DFT results

Calculations on Zr6CuSi2 (P-62m) with r2SCAN yield a unit cell volume (9 atoms) of 176.6 Å³ and a volume per atom of 19.62 Å³.

Calculations on HfSi₂ (#225) with r2SCAN yield a unit cell volume (Z = 4) of 242.3 Å³.